## Mn5Pt6Al in Cmmm
DFT-r2SCAN results
net moment: 0.00 μB/atom

## SrLaPdPt in Amm2
DFT-r2SCAN results
electrons per atom (filled shells, Pt 5d): 9.1
band centre from the Fermi level (filled shells, Pt 5d): -3.27 eV

## AgNi(SO4)2 in P-1, (001) surface, a half-occupied layer of Ag termination above O
DFT-r2SCAN results
surface energy: 0.52 J/m2

## Sr2Mg3 in Fdd2
DFT-r2SCAN results
reflectance (450 nm): 61 %
reflectance (550 nm): 73 %
reflectance (633 nm): 78 %
reflectance (650 nm): 79 %